We ran r2SCAN+U on NbTi15O32 [P-4m2, #115] and found that its formation energy is -3.28 eV/atom. When Pt3Cd [P-6m2] is calculated with r²SCAN, the formation energy is -0.09 eV/atom. When Si2SO3 [C2, #5] (ordered C2 structure with 38% unlike-atom pairs) is calculated with SevenNet-l3i5 (machine-learned potential), the formation energy is -2.20 eV/atom. We ran r2SCAN+U+rVV10 on KCoNpCl6 [P312] and found that its formation energy is -1.88 eV/atom. When Rh2Mg2B [I4/mmm, #139] is calculated with GGA-PBEsol, the formation energy is -0.49 eV/atom. When Y4C3 [I-43d] is calculated with PET-OMat-S (machine-learned potential), the formation energy is -0.30 eV/atom. We ran r²SCAN on NaSr2AsI2 [Pmmn] and found that its formation energy is -1.60 eV/atom. We ran r2SCAN+rVV10 on Pb2HgO2Br2 [C2/m] and found that its formation energy is -1.06 eV/atom. We ran PET-OMAD-S (machine-learned potential) on Ga2Mg6N [Fm-3m, #225] and found that its formation energy is -0.30 eV/atom. We ran GGA-PBEsol on InSr [Cmcm, #63] and found that its formation energy is -0.46 eV/atom. We ran GGA-PBEsol on α-Sn2Hg3K2S8 and found that its formation energy is -0.54 eV/atom. When Zn3Cu3S5Se [P1] is calculated with SevenNet-l3i5 (machine-learned potential), the formation energy is -0.42 eV/atom.